{"compound": "ZnBeSe2", "space_group": "R3m", "system": "[0001] axis strained uniaxially by +2%", "method": "MACE-MPA-0 (machine-learned potential)", "volume [Å³/atom]": 20.9}
{"compound": "Bi3Sn3Ti10", "space_group": "P-62m", "method": "DFT (r2SCAN)", "volume [Å³/atom]": 19.7}
{"compound": "Ga2AsBi", "space_group": "I-42d", "method": "DFT (PBEsol)", "volume [Å³/atom]": 26.8}
{"compound": "Ir4Ba3Ge16", "space_group": "I4/mmm", "method": "DFT (r2SCAN)", "volume [Å³/atom]": 20.9}
{"compound": "Al8Mn4Ho", "space_group": "I4/mmm", "method": "DFT (r2SCAN)", "volume [Å³/atom]": 15.4}
{"compound": "Nb2NiN4", "space_group": "C2/m", "method": "DFT (r2SCAN)", "volume [Å³/atom]": 12.0}
{"compound": "Hg5Tl2Te8", "space_group": "I-4m2", "method": "r2SCAN+rVV10", "volume [Å³/atom]": 35.4}
{"compound": "ordered Sr0.5Ca0.5CuAs", "space_group": "P-3m1", "method": "DFT (r2SCAN)", "volume [Å³/atom]": 21.0}